PET-OMAD run on Ge1 Sb1 Zr1 in P4/nmm finished: (∂P/∂T)_V at 300 K (MLIP) = 3.25 MPa/K